First-principles data

1. Ag2SiS3 [No. 9]: r2SCAN meta-GGA hull distance 14 meV atom⁻¹, cohesive energy per atom 3.67 eV per atom, calculated density 4.44 g/cm³; vs experimental value: Ag2SiS3 (monoclinic, P21/c): density 4.3988 g/cm³ (calculated from X-ray cell)